{"compound": "RuCaKCl₆", "space_group": "P3̄1c", "method": "r²SCAN+rVV10 shifted to the HSE06 gap", "calculated onset energy in excess of the band gap E_g [eV]": 0.05, "photon energy hν at the 10 per micron onset of direct absorption [eV]": 4.22, "α_direct at λ = 589 nm [per μm]": 0.00, "theoretical maximum power conversion efficiency of a 0.5 μm thick solar cell from direct absorption [%]": 7.6}